formula  symmetry  theory  electrical resistivity of a square nanowire 8 nm wide at 300 K (with SOC) [μΩ cm]
ZrSiTe  P4/nmm  DFT (PBEsol)  107.1